- Ga4BAs5 (R3m), -1% uniaxial strain along [11-20]: r2SCAN+D4 strain energy E_s 0.854 meV atom⁻¹, σ (uniaxial, tension positive) -1.333 GPa
- indium monosulfide (Pnnm), biaxial ε_∥ = +1%, (100) plane: PET-OMat-S (machine-learned potential) strain energy E_s 0.773 meV atom⁻¹, average in-plane stress (tensile positive) 0.432 GPa
- Cu3AgZn2Si2Te8 (C2), biaxial ε_∥ = +0.5%, (010) plane: PET-OMAD-S (machine-learned potential) strain energy E_s 0.244 meV atom⁻¹, average in-plane stress (tensile positive) 0.296 GPa
- B27 titanium monosilicide, under +3.38% shear between [100] and [010]: CHGNet 0.3.0 (machine-learned potential) strain energy E_s 3.204 meV atom⁻¹, shearing stress 2.203 GPa
- AlGa3P4 (P3m1), +1.8% shear strain between [0001] and [1-100]: GFN1-xTB (tight binding) strain energy E_s 0.683 meV atom⁻¹, shearing stress 0.555 GPa
- BaEuCu2Se2F2 (P4mm), biaxial ε_∥ = -2%, (001) plane: PET-OMat-S (machine-learned potential) strain energy E_s 3.759 meV atom⁻¹, average in-plane stress (tensile positive) -1.597 GPa
- chalcopyrite magnesium silicon phosphide, uniaxial [100] strain of +1%, laterally clamped: PET-OMAD-S (machine-learned potential) strain energy E_s 0.790 meV atom⁻¹, σ (uniaxial, tension positive) 1.188 GPa
- GeSi8C (R3m), +0.5% biaxial strain in the (10-10) plane: PET-OMat-S (machine-learned potential) strain energy E_s 0.517 meV atom⁻¹, average in-plane stress (tensile positive) 0.936 GPa
- HgCd3O4 (Pmmm), +1.5% uniaxial deformation along [010]: optB88-vdW strain energy E_s 0.810 meV atom⁻¹, σ (uniaxial, tension positive) 1.370 GPa
- In3Al2P3As2 (R3m), biaxial ε_∥ = -1.2%, (0001) plane: PET-OMat-S+D3(BJ) (machine-learned potential) strain energy E_s 3.191 meV atom⁻¹, average in-plane stress (tensile positive) -1.757 GPa
- lanthanum ferrite (Imma), biaxially strained by +1.6% in the (001) plane, cell otherwise fixed: PBEsol (remark: doubtful) strain energy E_s 6.476 meV atom⁻¹, average in-plane stress (tensile positive) 5.590 GPa
- MgRh2NiC (P4/mmm), biaxial ε_∥ = -1.6%, (110) plane: MACE-MPA-0 (machine-learned potential) strain energy E_s 5.525 meV atom⁻¹, average in-plane stress (tensile positive) -4.479 GPa
- Mg5SeTe4 (I-4m2), biaxial ε_∥ = -3%, (001) plane: PBEsol+D3 strain energy E_s 6.873 meV atom⁻¹, average in-plane stress (tensile positive) -1.171 GPa
- Mg5Zr3 (I4/mmm), biaxial ε_∥ = -4.5%, (001) plane: EAM (force field) strain energy E_s 42.56 meV atom⁻¹, average in-plane stress (tensile positive) -7.855 GPa
- HfZr2Co3Zn3In3 (Imm2), biaxial ε_∥ = +1.5%, (001) plane: PET-MAD-S 1.6 (machine-learned potential) strain energy E_s 3.249 meV atom⁻¹, average in-plane stress (tensile positive) 2.146 GPa
- 8H-silicon carbide, biaxial ε_∥ = -0.5%, (0001) plane: Tersoff (force field) strain energy E_s 0.969 meV atom⁻¹, average in-plane stress (tensile positive) -3.110 GPa
- In4P2BiSb (Pmm2), -1% uniaxial deformation along [100]: MACE-MPA-0+D3(BJ) (machine-learned potential) strain energy E_s 0.365 meV atom⁻¹, σ (uniaxial, tension positive) -0.377 GPa
- La2CoNiCu2Si4 (P4mm), biaxial ε_∥ = +3%, (110) plane: LDA strain energy E_s 17.10 meV atom⁻¹, average in-plane stress (tensile positive) 5.761 GPa